Calculated properties

Calculations on In2Se (indium selenide) (space group R-3m, no. 166) with r²SCAN+rVV10 yield a unit-cell volume (hexagonal axes) of 239.0 Å³ and a number of atoms in the cell of 9.
Calculations on TaNb2V3Mn6 intermetallic (space group Cmmm, no. 65) with HSE06 yield a unit-cell volume (24 atoms) of 307.8 Å³.